DFT results

r²SCAN+rVV10 gives C12H22O4Pb in P-1 an elastic constant C45 of 0.3 GPa, an elastic constant C46 of -1.5 GPa and an elastic constant C56 of 0.6 GPa. HSE gives antisite Ag on the Mg sublattice in maricite-type VMgAgO4 a transition level ε(+1/0) measured from the VBM of 0.07 eV, a transition level ε(+1/0) measured down from the CBM of 3.75 eV, a transition level ε(0/-1) measured from the VBM of 1.02 eV and a transition level ε(0/-1) measured down from the CBM of 2.79 eV.